Computed values

According to r2SCAN+U, PuNaCl6 [#225] has a magnetic moment per formula unit of 0.00 μB.
According to r2SCAN meta-GGA, ScCu2 [I4/mmm] has a magnetic moment per formula unit of 0.00 μB.
At the r2SCAN meta-GGA level, Al3Ba3Si [#44] shows a magnetic moment per formula unit of 0.73 μB.
According to r2SCAN meta-GGA, NaCuSn2F10·2H2O [#1] has a magnetic moment per formula unit of 0.00 μB.